Formula & Symmetry & Functional & Result & lab value \\
\hline
La2VN3 & Immm, No. 71 & r2SCAN meta-GGA & energy above hull 62 meV/atom; cohesive energy 5.93 eV/atom; states at Fermi level 0.14 per eV per atom; unenhanced Sommerfeld coefficient 1.98 mJ/(mol K²); density 6.71 g/cm³ & - \\
KCu2NbS4 & Ama2, No. 40 & r2SCAN meta-GGA & isochoric heat capacity (50 K) 63.2 J/(mol K); isochoric heat capacity (100 K) 115.2 J/(mol K); isochoric heat capacity (200 K) 164.0 J/(mol K); isochoric heat capacity (298 K) 180.8 J/(mol K); isochoric heat capacity (600 K) 194.4 J/(mol K); isochoric heat capacity (1000 K) 197.6 J/(mol K) & - \\
La2SbTe & R-3m, No. 166 & r²SCAN+rVV10, harmonic, at constant volume & harmonic heat capacity at 298 K by r2SCAN 97.6 J/(mol K) & - \\
ZnGaAlO4 & Imma, No. 74 & r2SCAN meta-GGA & vibrational entropy (50 K) 3.5 J/(mol K); vibrational entropy (100 K) 18.9 J/(mol K); vibrational entropy (200 K) 62.3 J/(mol K); vibrational entropy (298 K) 105.7 J/(mol K); vibrational entropy (600 K) 207.2 J/(mol K); vibrational entropy (1000 K) 291.2 J/(mol K) & - \\
Ca2PdAg & P4/mmm, No. 123 & r2SCAN meta-GGA & energy above hull 24 meV/atom; cohesive energy 3.27 eV/atom; states at Fermi level 0.41 per eV per atom; unenhanced Sommerfeld coefficient 3.92 mJ/(mol K²); density 5.25 g/cm³ & - \\
Ba2PdAs3 & Fmmm, No. 69 & r²SCAN+rVV10 & energy above hull 67 meV/atom; cohesive energy 4.02 eV/atom; states at Fermi level 0.45 per eV per atom; unenhanced Sommerfeld coefficient 6.36 mJ/(mol K²); density 6.22 g/cm³ & - \\
FeB-type TiSi & Pnma & r2SCAN meta-GGA & isochoric heat capacity (50 K) 3.0 J/(mol K); isochoric heat capacity (100 K) 15.6 J/(mol K); isochoric heat capacity (200 K) 34.4 J/(mol K); isochoric heat capacity (298 K) 41.6 J/(mol K); isochoric heat capacity (600 K) 47.6 J/(mol K); isochoric heat capacity (1000 K) 49.0 J/(mol K) & heat capacity = 45.4 J/(mol K) (298 K) \\
CrZn3 & Cmcm & r2SCAN meta-GGA & energy above hull 64 meV/atom; cohesive energy 2.00 eV/atom; states at Fermi level 0.36 per eV per atom; unenhanced Sommerfeld coefficient 3.40 mJ/(mol K²); density 7.26 g/cm³ & - \\
La2Pd6Sb & C2/m, No. 12 & r2SCAN meta-GGA & energy above hull 55 meV/atom; cohesive energy 4.70 eV/atom; states at Fermi level 0.75 per eV per atom; unenhanced Sommerfeld coefficient 15.84 mJ/(mol K²); density 9.55 g/cm³; formation energy with spin-orbit coupling -0.809 eV/atom & - \\
Cu2Al3 with iron occupying 1 out of 8 copper sites & - & r2SCAN meta-GGA & volume change on forming from the elements 1.85 %; heat of formation -0.226 eV/atom; energy above competing phases -0.016 eV/atom & - \\
CaCoAuP & P4/nmm, No. 129 & r2SCAN meta-GGA & energy above hull 48 meV/atom; cohesive energy 4.18 eV/atom; states at Fermi level 0.50 per eV per atom; unenhanced Sommerfeld coefficient 4.72 mJ/(mol K²); density 7.51 g/cm³; formation energy with spin-orbit coupling -0.777 eV/atom & - \\
Mg2Co3O8 & P-1, No. 2 & r²SCAN+U & vibrational entropy (50 K) 5 J/(mol K); vibrational entropy (100 K) 26 J/(mol K); vibrational entropy (200 K) 99 J/(mol K); vibrational entropy (298 K) 176 J/(mol K); vibrational entropy (600 K) 360 J/(mol K); vibrational entropy (1000 K) 516 J/(mol K) & - \\